Calculated properties

ordered HgGeAs0.5P1.5 [C2] by r²SCAN -> vibrational free energy (50 K) 35 meV/atom, vibrational free energy (100 K) 29 meV/atom, vibrational free energy (298 K) -23 meV/atom, vibrational free energy (600 K) -160 meV/atom, vibrational free energy (1000 K) -400 meV/atom
YCuZnP2 [P3m1] by r²SCAN -> mean on site force constant (Y) 127 N/m, mean on site force constant (Cu) 57 N/m, mean on site force constant (Zn) 91 N/m, mean on site force constant (P) 152 N/m
Ba5Mo2O10 [Cc] by r2SCAN+U -> mean Bader basin volume (Ba) 23.9 Å³, mean Bader basin volume (Mo) 9.3 Å³, mean Bader basin volume (O) 14.7 Å³
GeO8Sr6 [Fm-3m] by PET-OMat-S+D3(BJ) (machine-learned potential) -> longitudinal speed of sound in a polycrystal 5.908 km/s, transverse speed of sound in a polycrystal 3.430 km/s, elastic Debye temperature 441.9 K
FeGa2Mn [P4/mmm] by r2SCAN+rVV10 -> formation energy -0.20 eV/atom
ordered Sb2Se1.5S1.5 [P21/m], inner-shell 2p3/2 electrons of S atoms by HSE -> binding energy from the valence band top 160.40 eV
MnP-type zirconium monotelluride, 300 K by r²SCAN -> frequency below which heat is carried in 100 nm grains (50%) 74 cm-1, frequency below which heat is carried in 100 nm grains (90%) 133 cm-1
Au2HfRh [Pmmn] by r²SCAN -> interband ε2 (0.5 eV) 29, interband ε2 (0.75 eV) 28, interband ε2 (1 eV) 27, interband ε2 (1.25 eV) 23, interband ε2 (1.5 eV) 22, interband ε2 (2 eV) 18
orthorhombic barium fluoride [Pnma], O dopant on a F site, 4c (0.36, 0.25, 0.43) by r2SCAN with HSE06 band edges -> zero phonon line (electron capture at charge 0) 4.95 eV, relaxation energy (electron capture at charge 0) 1.40 eV, mean phonon energy (electron capture at charge 0) 29 meV, lower bound on the Huang Rhys factor (electron capture at charge 0) 48.9, emission peak if radiative (electron capture at charge 0) 3.55 eV
Cu4HfTe4 [I-42m], holes in the valence band by r2SCAN + SOC (remark: The undoped crystal's own electrons and holes change the coefficient by 10 μV/K or more up to 10¹⁸ per cm³ at 900 K, and the second set's often at heavier doping and lower temperature too. Those values hang on the gap, and on giving electrons and holes the same relaxation time. r2SCAN usually makes a gap too narrow. HSE06 gives these bands a gap of 1.88 eV) -> highest power factor over relaxation time (300 K) 10 ×10¹⁰ W/(m K² s), highest power factor over relaxation time (600 K) 35 ×10¹⁰ W/(m K² s), highest power factor over relaxation time (900 K) 56 ×10¹⁰ W/(m K² s)
SrGa2Te2Se2 [Cccm], (011) surface by r²SCAN -> surface energy 0.23 J/m2
La6S2SbTe3 [C2/m] by r2SCAN+rVV10 -> interband ε2 (0.5 eV) 35, interband ε2 (0.75 eV) 33, interband ε2 (1 eV) 14, interband ε2 (1.25 eV) 5.9, interband ε2 (1.5 eV) 3.4, interband ε2 (2 eV) 2.7
Cl6Cs2Th [P-3m1] by r2SCAN+rVV10 -> electron mass (along c) 24 m_e
Sr3P4 [Fdd2], Si on P's site, site 16b at 0.08 0.5 1.0 by r2SCAN+rVV10 with HSE06 band edges -> transition level above valence band (+1/0) 0.40 eV, transition level below conduction band (+1/0) 1.09 eV, transition level above valence band (0/-1) 0.86 eV, transition level below conduction band (0/-1) 0.63 eV
Mg9AgIn2 [P4/mmm] by r²SCAN -> nearest neighbours (Mg–Ag) 3.04 Å, nearest neighbours (Mg–Mg) 3.04 Å, nearest neighbours (Mg–In) 3.12 Å
Nb2PtSn [P4/mmm] by r²SCAN -> colour CIELAB (L*) 79, colour CIELAB (a*) -1, colour CIELAB (b*) 11, colour CIELAB (C*) 11
Mg2Pd3Au4 [C2/m] by r²SCAN -> states at Fermi level with spin-orbit coupling 0.31 per eV per atom
β-calcium nitride, S dopant on a N site by r2SCAN with HSE06 band edges (remark: further charges may be stable) -> transition level above valence band (+1/0) 1.70 eV, transition level below conduction band (+1/0) 0.02 eV
(110) NRhRuY4Zr surface [Cc] by r²SCAN -> surface energy 1.31 J/m2
Ca2Co [I4/mmm] by r²SCAN -> states at the Fermi level 0.66 per eV per atom
CsRb3I8 [Cm] by r²SCAN (remark: without LO-TO splitting) -> highest zone-center phonon 150 cm-1
LuCr2Ga4 [I4/mmm], (321) surface by r²SCAN -> work function 4.03 eV
Br3Cl3GeLiNaPb [R3], superlattice period 1 + 1 by r2SCAN0 -> calculated band gap 5.15 eV
CdCeO8Pa2 [I-4m2] by r²SCAN -> calculated band gap 2.04 eV